Computed values

Cs2ScLuS4 [P-3m1]
functional: TM
harmonic mean of the directional hole effective masses: 0.639 m_0

Li9BiSb2 [Immm, no. 71]
functional: r2SCAN
harmonic mean of the directional hole effective masses: 0.274 m_0